formula  space group  theory  magnetic moment [μB/formula unit]
La2HfTiO7  Ima2  DFT (r2SCAN)  0.00
CsCrCl3  C2/c  r2SCAN+rVV10  0.00
Fe2Sr3O5  Immm  HSE06+D3  0.00
lithium metatitanate (Li2TiO3)  P3_112  DFT (r2SCAN)  0.00